Calculated properties

| Formula | Space group | System | Method | Gadolinium isomer shift δIS (rel. to source in SmPd3 matrix) [mm/s] | Gd quadrupole coupling constant [mm/s] | Electric field gradient Vzz at Gd [×10²¹ V/m²] | Asymmetry parameter η of the Gd EFG tensor |
|---|---|---|---|---|---|---|---|
| CsGdMgTe3 | Cmcm, No. 63 | recoil-free γ-ray resonance absorption by gadolinium-155 | r²SCAN+rVV10 | 0.54 | 2.74 | 6.22 | 0.18 |
| NaGdAs2O7 | C2, No. 5 | recoil-free γ-ray resonance absorption by gadolinium-155 | r²SCAN | 0.52 | 2.68 | 6.09 | 0.27 |